Calculated properties

GeSb2Te4 (I-4m2) was studied in PET-MAD-S 1.6 (machine-learned potential), where its cell volume equals 445.2 Å³ and its number of formula units Z equals 2.
GeSiO4 (R-3m) was studied in rigid-ion Morse (force field), where its volume of the unit cell (hexagonal axes) equals 680.5 Å³ and its number of formula units Z equals 6.
Within r²SCAN, LaAlSi (I41md) is found to have a cell volume V (Z = 4) of 275.9 Å³ and a volume per atom of 22.99 Å³.
Li2SrCaBr6 (R3) was studied in r²SCAN+rVV10, where its unit cell volume (hexagonal axes) equals 850.5 Å³, its number of atoms in the cell equals 30 and its volume per atom equals 28.35 Å³.
Within GGA-PBEsol, In2AlN3 (P3m1) is found to have a unit-cell volume of 82.75 Å³ and a number of formula units Z of 1.
Sr2Sn3O8 (C2/m) was studied in MACE-MPA-0 (machine-learned potential), where its unit-cell volume (Z = 2) equals 401.2 Å³.
Sc2AsSb (R-3m) was studied in MACE-MPA-0 (machine-learned potential), where its unit cell volume (hexagonal axes) equals 276.0 Å³ and its number of formula units Z equals 3.
Within r²SCAN+rVV10, RbLuSe2 (R-3m) is found to have a unit cell volume (hexagonal axes) of 346.6 Å³ and a number of atoms in the cell of 12.
Ba2VO4 (I4/mmm) was studied in r²SCAN, where its volume of the unit cell (Z = 2) equals 212.4 Å³.
CsVOBr2Cl2 (C2) was studied in mBEEF, where its cell volume equals 450.9 Å³ and its number of formula units Z equals 2.
Within PET-OMAD-S (machine-learned potential), TiPd2Sb (P4/mmm) is found to have a unit cell volume (Z = 1) of 65.20 Å³ and a volume per atom of 16.30 Å³.
LaOH (R-3m) was studied in AM05, where its unit cell volume (hexagonal axes, Z = 6) equals 276.0 Å³ and its volume per atom equals 15.34 Å³.
Within N12, TaNbCr2Mo8 (C2/m) is found to have a volume of the conventional unit cell (24 atoms) of 363.4 Å³.
Within GGA-PBEsol, GaAl2Sb3 (Imm2) is found to have a cell volume of 349.2 Å³ and a number of formula units Z of 2.
Within HSE, Al2Te3 (Cc) is found to have a unit cell volume of 652.4 Å³, a number of formula units Z of 4 and a volume per atom of 32.62 Å³.
Hf6Rh7Ga16 (Fm-3m) was studied in r²SCAN, where its unit-cell volume (Z = 4) equals 1837 Å³.